DFT results

barium palladium oxide (Ba4Pd3O9) (No. 1) / r2SCAN with spin–orbit coupling / valence spin splitting 13 meV / valence spin splitting coefficient α 0.06 eV Å / conduction spin splitting 0.00 meV
36H-SiC, applied [0001]–[11-20] shear of +2.25% / HSE06 / calculated band gap 2.59 eV; vs measured: unstrained SiC (phase not stated): band gap = 3.0 eV (indirect, at low temperature)
gold sulfide (AuS) (No. 225) / r2SCAN+D3(BJ) / bulk modulus 123 GPa
Ta2.875Ru0.125N5 (No. 63), randomly substituted solid solution / r²SCAN / volume 12.8 Å³/atom